Q: What does HSE give for the Bi2TeO6(110) surface [Cmce, No. 64] (O-terminated, with Bi beneath, from the bulk band edges)?
A: The E_vac − E_VBM is 7.6 eV.

Task: estimate the r²SCAN result for Pt5Sb2 [C2/c, No. 15].
Answer: E_form -0.3 eV atom⁻¹

Q: What does r²SCAN give for Ti2Mn2Rh2GaAl [P-4m2]?
A: The mean atoms-in-molecules (AIM) basin volume for Ti is 10.0 Å^3, the mean atoms-in-molecules (AIM) basin volume for Mn is 13.6 Å^3, the mean atoms-in-molecules (AIM) basin volume for Rh is 22.0 Å^3, the mean atoms-in-molecules (AIM) basin volume for Ga is 14.6 Å^3 and the mean atoms-in-molecules (AIM) basin volume for Al is 8.8 Å^3.

Task: estimate the r²SCAN result for ErAgSn [P6_3mc, No. 186].
Answer: Im ε_inter at ħω = 3 eV 13 and Im ε_inter at ħω = 5 eV 7.8

Q: What does r²SCAN give for Sr2YPd4Sn3 [P-4m2, No. 115] (remark: metallic, and in good metals electrons carry most of the heat)?
A: The longitudinal sound velocity is 3.75 km s⁻¹, the transverse wave speed cT is 1.61 km s⁻¹, the mean sound velocity vm is 1.82 km s⁻¹, the characteristic Debye temperature Θ is 187 K and the glass limit of κ_lat is 0.47 W/(m·K).

Q: What does r²SCAN give for Hf3Pt12Ga [P4/mmm, No. 123]?
A: The Im ε_inter at ħω = 0.5 eV is 20, the Im ε_inter at ħω = 0.75 eV is 20, the Im ε_inter at ħω = 1 eV is 17, the Im ε_inter at ħω = 1.25 eV is 19, the Im ε_inter at ħω = 1.5 eV is 22 and the Im ε_inter at ħω = 2 eV is 40.

Q: What does r²SCAN give for the Ca13Al14(110) surface [C2/m, No. 12] (terminated by a half-occupied layer of CaAl2, with Ca beneath)?
A: The displacement of surface aluminum atoms away from the middle of the slab is 0.12 Å and the displacement of surface calcium atoms away from the middle of the slab is 0.12 Å.

Task: estimate the HSE result for the calcium tantalum oxynitride(100) surface [Pmc2_1, No. 26] (terminated by a half-occupied layer of CaO, with O beneath, from the bulk band edges).
Answer: E_vac − E_VBM 5.0 eV

Q: What does PBEsol+SOC give for Ru2Co2Ni [P2/m, No. 10]?
A: The density of states within about 0.2 eV of the Fermi energy is 1.335 states/eV per atom, the maximum local spin moment is 1.739 Bohr magnetons and the maximum absolute m_orb over all atomic sites is 0.085 Bohr magnetons.

Task: estimate the r²SCAN result for Sc2RhAu6 [C2/m].
Answer: E_form -0.6 eV atom⁻¹

Q: What does r²SCAN give for Ti5TaRu6 [Cmmm, No. 65] ((100) plane strained biaxially by -2%)?
A: The theoretical electronic band gap is 0.0 eV.

Task: estimate the r²SCAN result for YPt2Ag [P4/mmm].
Answer: bulk elastic modulus 149 GPa

Q: What does r2SCAN+rVV10 give for Th3PaSe4 [I4/mmm, No. 139]?
A: The plasma energy is 3.52 eV, the square root of the mean-square Fermi velocity is 3.75 ×10⁵ m/s, the ρ0 × λ is 16.4 ×10⁻¹⁶ Ω m², the minimum plasma energy ħω_p is 3.36 eV, the highest plasma frequency ωp in any direction is 3.82 eV and the resistivity–mean free path product along the best axis is 15.7 ×10⁻¹⁶ Ω m².

Q: What does r2SCAN+rVV10 give for OsSbSe [P21/c]?
A: The E_form is -0.2 eV atom⁻¹.

Q: What does r²SCAN give for Y3BiO6 [Cmc21]?
A: The energy separation between the two highest valence bands is 0.72 eV.

Q: What does r²SCAN give for CuAu4Zn3 [I4/mmm, No. 139]?
A: The volume-specific absorption cross-section σ_abs/V of a small sphere in H₂O (400–700 nm) is 23 μm²/μm³ and the volume-specific absorption cross-section σ_abs/V of a small sphere in H₂O (700–1350 nm) is 0.72 μm²/μm³.

Task: estimate the DFT-LDA result for germanium(II) telluride [R-3m, No. 166].
Answer: density of states within about 0.4 eV of the Fermi energy 0.115 states/eV per atom

Q: What does r²SCAN give for a neutral Ge vacancy in HoPd2Ge2 [I4/mmm] (Ge-rich)?
A: The formation enthalpy is 1.8 eV.

Q: What does r2SCAN+U give for CuMnTaO6 [P4_2nm, No. 102]?
A: The E_hull is 85 meV atom⁻¹, the density is 7.11 g cm⁻³ and the ΔHf (incl. SOC) is -1.953 eV atom⁻¹.

Task: estimate the r2SCAN with HSE06 band edges result for a Mo contact to Ge(001).
Answer: Schottky barrier to the conduction band 0.558 eV and Schottky barrier to the valence band 0.0944 eV

Q: What does HSE give for CaLaPuO6 [P-31c, No. 163]?
A: The theoretical electronic band gap is 3.2 eV.

Task: estimate the r2SCAN+rVV10 result for C11H6Cl2FN [P-1, No. 2].
Answer: me* 4.70 m₀

Task: estimate the r²SCAN result for TlInCl2F4 [C2/m, No. 12].
Answer: theoretical electronic band gap 1.6 eV

Q: What does MS-B86bl give for Ga3AlN4 [P-43m, No. 215] ((001) plane strained biaxially by +1.6%)?
A: The V/N is 11 A^3/atom.

Q: What does r2SCAN+U give for copper divanadate [Pnma, No. 62] (temperature: 300) (remark: without scattering by spins)?
A: The largest principal value of the r2SCAN+U BTE lattice thermal conductivity tensor at 300 K is 1.77 W/(m·K), the κl,avg (300 K, isotopically pure, BTE, r²SCAN+U) is 1.72 W/(m·K), the r2SCAN+U phonon thermal conductivity in the a direction at 300 K from Boltzmann transport theory is 1.60 W/(m·K), the b-axis κL at 300 K from the phonon BTE with r2SCAN+U is 1.77 W/(m·K) and the κph ∥ c (300 K, BTE, r2SCAN with Hubbard U) is 1.76 W/(m·K).

Task: estimate the r²SCAN result for LaMgSi [P4/nmm].
Answer: 5d-projected local density of states at the Fermi level per eV per lanthanum atom 0.58, 4f-projected local density of states at the Fermi level per eV per lanthanum atom 0.041 and 3p-projected local density of states at the Fermi level per eV per silicon atom 0.042

Q: What does r²SCAN give for MnPd5In2 [Fmmm, No. 69] (remark: metallic, and in good metals electrons carry most of the heat)?
A: The bulk/shear modulus ratio is 3.30, the longitudinal sound velocity is 4.41 km s⁻¹, the transverse wave speed cT is 2.05 km s⁻¹, the mean sound velocity vm is 2.31 km s⁻¹, the characteristic Debye temperature Θ is 272 K and the glass limit of κ_lat is 0.74 W/(m·K).

Q: What does r²SCAN give for CaAu5 [F-43m, No. 216]?
A: The position of the reflectivity dip is 520 nm and the reflectivity at the dip is 52 %.

Task: estimate the HSE result for AgGaOS [P2_1/c, No. 14].
Answer: V/N 19 A^3/atom

Q: What does r²SCAN give for the MgH4C4O6(111) surface [C2/c, No. 15] (terminated by a half-occupied layer of H, with O beneath, from the bulk band edges)?
A: The surface electron affinity is 2.8 eV.

Task: estimate the r²SCAN result for chalcopyrite zinc germanium diphosphide.
Answer: optical dielectric constant calculated with r2SCAN 10.55
As measured, it has an electronic permittivity of 10.07 (chalcopyrite).

Task: estimate the r2SCAN+rVV10 result for non-crystalline In26.8Si11O62.2 (remark: a learned potential made the glass; this method failed its lab check; its conductivities tend to be low).
Answer: thermal conductivity (Allen-Feldman, 300 K) 0.649 W/(m·K) and thermal diffusivity α at 300 K 0.285 mm²/s